DFT results

- tetragonal La2YPd9 intermetallic in #123: DFT (r2SCAN) principal component of the electric field gradient at the lanthanum site -0.75 ×10²¹ V/m², lanthanum electric field gradient (EFG) asymmetry parameter 0.00, magnitude of the La quadrupole coupling constant 3.72 MHz, highest ν_NQR(La) 0.797 MHz
- hexagonal BeWN2 (beryllium tungsten nitride) in #186: hybrid DFT (HSE06) calculated smallest valence-to-conduction band separation at the same k-point 2.02 eV
- tetragonal Zr2O (zirconium oxide) in #136, (001) facet, 8.1 Å film: vdW-DF3-opt2 calculated band gap Eg 0.00 eV
- tetragonal Sr2CaZn3 intermetallic in #123: DFT (r2SCAN) calculated band gap Eg 0.00 eV
- Ti2PbC in P63/mmc: DFT (r2SCAN) 1D u_rms(Ti) at 0 K 0.040 Å, 1D u_rms(Pb) at 0 K 0.031 Å, 1D u_rms(C) at 0 K 0.053 Å
- monoclinic Sr2Sb2O2Se3 in #12, point defect Te_Sb, in the growth that favours it most: r2SCAN with HSE06 band edges (remark: further charges may be stable; By its imaginary polar vibration the perfect crystal would distort at 0 K, and these numbers are for the undistorted form) formation energy at the VBM for charge state +1 0.52 eV, formation energy at the VBM for charge state 0 1.04 eV, formation energy at the VBM for charge state -1 1.44 eV
- monoclinic V3PdC (vanadium palladium carbide) in #12: DFT (r2SCAN) nearest-neighbour V–C distance 1.96 Å, nearest-neighbour V–Pd distance 2.68 Å
- NbCrN in P4/nmm, +4.5% shear strain between [100] and [001]: SOGGA calculated band gap Eg 0.00 eV